compound; space group; system; functional; remark; result
Y6BTe5; C2/m; -; r2SCAN+rVV10; -; resistivity × MFP, worst axis 25.4 ×10⁻¹⁶ Ω m²
YKFr2I6; Fm-3m; -; r2SCAN+rVV10; -; "energy above hull (E_hull) 31 meV atom⁻¹; ρ 4.51 g/cc; formation energy with SOC -1.672 eV/atom"
Fe4MgSc; F-43m; -; DFT-r2SCAN; -; "unscreened plasma energy of the conduction electrons 3.91 eV; lowest plasmon excitation energy 14.32 eV; plasmonic quality factor −ε1/ε2 at 633 nm 0.37; solar-weighted absorptance of an optically thick sample 37 %; visible transmittance T_vis at a film thickness of 10 nm 30 %; absorptive part ε2 of the interband dielectric function averaged from 800 to 2500 nm 49"
AgCl(100) (Fm-3m) on CdTe(110) (F-43m); -; -; r2SCAN+rVV10; -; "interfacial work of separation 0.405 J/m2; d_min (film–substrate) 2.70 angstrom; interfacial dipole energy 0.0443 eV"
(110) Nb3Ti4 surface; I4/mmm; 11.5 Å slab; DFT-r2SCAN; -; mean density of states in a window of roughly ±0.2 eV centred on EF 1.521 states/eV per atom
Cs4CdSb2Cl12; R-3m; -; r2SCAN+rVV10; -; "hydrostatic pressure coefficient of the energy gap -115 meV/GPa; theoretical band-gap deformation potential dE_g/d ln V 2.13 eV; bulk modulus of elasticity 18.5 GPa"
NiCs2H6; Fm-3m; -; DFT-r2SCAN; -; "energy above hull (E_hull) 0.0 meV atom⁻¹; atomisation energy per atom 2.49 eV/atom; ρ 3.24 g/cc"
Li2MnSiS4; Pna21; -; DFT-r2SCAN; -; "electric field gradient Vzz at Mn -1.28 ×10²¹ V/m²; quadrupole asymmetry parameter for manganese 0.49; magnitude of e²qQ/h at the Mn site 10.2 MHz; highest Mn NQR frequency 2.94 MHz; electric field gradient Vzz at Si 0.24 ×10²¹ V/m²; quadrupole asymmetry parameter for silicon 0.57"
Ga4Pt7Y3; C2/m; -; DFT-r2SCAN; -; "n(Ga 4p) per atom summed over filled states 2.3; centroid of the occupied Ga 4p PDOS (EF = 0) -3.79 eV"
PbAlFe; I4mm; -; DFT-PBEsol; -; lowest q = 0 optical phonon frequency ν_opt (minus sign if imaginary) 75.10 cm-1
GaAgCsFrCl6; F-43m; -; r2SCAN+rVV10+SOC; -; electron effective mass m* 0.29 m_0
Zr2SrCN2; R-3m; -; DFT-r2SCAN; -; magnetic moment per atom 0.00 μB/atom
ScSbS3; Pnma; (103) surface; r2SCAN+rVV10; -; surface energy per unit area 0.37 J/m2
Ca6GaN5; P63/mcm; Si on Ga's site, in the growth that favours it most; r2SCAN with HSE06 band edges; -; "ΔEf(q = +1) with the Fermi energy at the VBM -1.26 eV; ΔEf(q = 0) with the Fermi energy at the VBM 0.34 eV"
Al2Zn3SeS5; R3; -; DFT-r2SCAN; -; elastic constant C15 -0.5 GPa
interface of BaTi0.75Zr0.25O3 with SrHf0.25Zr0.75O3, (001) orientation, at the in-plane lattice constant of BaTi0.75Zr0.25O3; -; -; a dielectric-dependent hybrid+SOC; this method failed a lab check: barrier for electrons; conduction band lineup (SrHf0.25Zr0.75O3 measured from BaTi0.75Zr0.25O3) 1.944 eV
Rh2Ni2GeSi; Pmc2_1; -; DFT-r2SCAN; -; "C_abs/V of a small sphere in water (400–700 nm) 14 μm²/μm³; C_abs/V of a small sphere in water (700–1350 nm) 5.2 μm²/μm³"
(11-20) Al3CuNi surface; R3m; 8.3 Å slab; DFT (LDA); -; mean density of states in a window of roughly ±0.2 eV centred on EF 0.478 states/eV per atom
AlCdSbSe; R3m; (0001)-plane biaxial strain: -1%; GW (G0W0@HSE06); -; theoretical Eg (direct) 1.569 eV
Ta3Mo on amorphous HfO2; -; -; r2SCAN with HSE06 band edges; "a learned potential made the glass; doubtful"; Schottky barrier height for holes 4.12 eV
amorphous La2O3-Al2O3-SiO2 (molar ratio 41:23:36.1); -; -; DFT-HSE06; a learned potential made the glass; theoretical bandgap energy with band tails included 5.45 eV
Dy-211 (CuDy2BaO5); -; -; r2SCAN+U; -; "n(Ba 5p) per atom summed over filled states 5.9; centroid of the occupied Ba 5p PDOS (E_VBM = 0) -10.98 eV; n(Dy 5d) per atom summed over filled states 1.3; centroid of the occupied Dy 5d PDOS (E_VBM = 0) -2.68 eV; n(Cu 3d) per atom summed over filled states 9.2; centroid of the occupied Cu 3d PDOS (E_VBM = 0) -3.50 eV"
Ta3B2(100) (P4/mbm) on Te(10-10) (P3_121); -; -; r2SCAN+rVV10; this method failed a lab check: work of separation; interfacial work of separation 3.27 J/m2
MnBa2Si2O7Cl; P4bm; -; r2SCAN+U; -; "mean Ba Bader volume 24.0 Å^3; mean Mn Bader volume 8.5 Å^3; mean Si Bader volume 2.9 Å^3; mean O Bader volume 15.6 Å^3; mean Cl Bader volume 25.6 Å^3"